Computed values

According to r2SCAN meta-GGA, Ag6Ga8Zn (R-3, No. 148) has a NN Ag–Ga separation of 2.62 Å, a NN Ag–Zn separation of 2.71 Å and a Ga–Ga nearest-neighbor distance of 2.75 Å. According to r2SCAN meta-GGA, HfNbSb (Pnma) has a reflectivity at 450 nm of 47 %, a reflectivity at 550 nm of 52 %, a reflectivity at 633 nm of 53 % and a reflectivity at 650 nm of 53 %.